r2SCAN run on Na₃Li₂FeF₈ in #166 (remark: another spin order may be lower) finished: magnetic moment = 5.00 μB per formula unit
r2SCAN run on K₆Au₃Bi in #225 finished: magnetic moment = 0.00 μB per formula unit